DFT results

crystal & symmetry & theory & remark & energy of formation [eV/atom] \\
\hline
CsTl2CeBr6 & P21/c & r²SCAN+U & - & -1.71 \\
RbPb₂NpI₈ & P2/m, no. 10 & r²SCAN+U & - & -1.11 \\
CaPd₆As₄ & P6̄m2, no. 187 & r2SCAN & - & -0.56 \\
TaPt₉In₂ & P4/mmm, no. 123 & r2SCAN & - & -0.60 \\
Zr₄Ti₂Ga₃C₃ & C2/c, no. 15 & r2SCAN & - & -0.83 \\
Ag₂CdGeSeTe₃ & Cm, no. 8 & HSE06 & - & -0.30 \\
CrCo₂Ni₂ & C2/m, no. 12 & PBEsol & doubtful & 0.02 \\
cobalt pyroarsenate & Cc, no. 9 & r²SCAN+U & - & -1.42 \\